[r²SCAN] Bi2O2S (bismuth oxysulfide) in No. 58, (001) surface, 5.7 Å film: calculated VBM–CBM gap = 0.39 eV
[r2SCAN+rVV10] CdCs2GeS4 in No. 29: calculated VBM–CBM gap = 2.57 eV
[DD-r2SCANH] rhombohedral perovskite AlBiO3, +2% biaxial strain in the (10-10) plane (remark: doubtful: the step to a band edge, which was taken from another method's bands, may not hold here): calculated VBM–CBM gap = 4.85 eV
[HSE06+D3] In2SrAs2 in No. 194: calculated VBM–CBM gap = 0.47 eV
[M08-SO] Li3PTeSe3 in No. 8, -0.75% biaxial strain in the (100) plane: calculated VBM–CBM gap = 4.49 eV
[r2SCAN+rVV10] GaAuMg2Se4 in No. 121: calculated VBM–CBM gap = 1.36 eV
[HSE06] In3Ag2 in No. 12: calculated VBM–CBM gap = 0.00 eV
[GW (G0W0@r2SCAN)] Al3GaIn2Sb6 in No. 21: calculated VBM–CBM gap = 1.23 eV
[HSE06] Bi2SrBa2 in No. 36: calculated VBM–CBM gap = 1.26 eV
[HSE06] Cs5NbO4F2 in Amm2: calculated VBM–CBM gap = 5.20 eV
[HSE06] GaZnNiSr in No. 160, on the lattice of SrAgZnGa: calculated VBM–CBM gap = 0.00 eV
[HSE06] Mg5Se4Te in No. 160: calculated VBM–CBM gap = 2.39 eV
[vdW-DF2] W2ReS6 in No. 8: calculated VBM–CBM gap = 0.00 eV
[HSE06] V2W2STe7 in No. 156, +2% biaxial strain in the (0001) plane, other dimensions held: calculated VBM–CBM gap = 0.00 eV
[HSE06] Zn2Ru3Ge in No. 10: calculated VBM–CBM gap = 0.00 eV
[r²SCAN] Mn2NaP2 in No. 139: calculated VBM–CBM gap = 0.00 eV
[PBE0] Zn2HgMgTe4 in No. 40: calculated VBM–CBM gap = 2.18 eV
[PBEsol+DMFT] Co8Fe in No. 139, -2% uniaxial strain along [100]: calculated VBM–CBM gap = 0.00 eV
[HSE06] ω-titanium, -0.5% uniaxial strain along [0001]: calculated VBM–CBM gap = 0.00 eV [experiment: unstrained Ti (hexagonal): band gap 0 eV (a metal, no gap)]
[r²SCAN] YIn2AlN4 in P4/mmm: calculated VBM–CBM gap = 0.66 eV
[r2SCAN+rVV10] Na2C2O4 in P21/c: calculated VBM–CBM gap = 3.92 eV
[rSCAN] SnSiGe2 in No. 160, at 0.5 GPa: calculated VBM–CBM gap = 0.00 eV
[evGW0] TiS3 (titanium trisulfide) in No. 11, on the r2SCAN+rVV10 structure: calculated VBM–CBM gap = 1.29 eV [experiment: band gap 1.3 eV]
[r²SCAN] Rh2Sr2Ge in No. 43: calculated VBM–CBM gap = 0.00 eV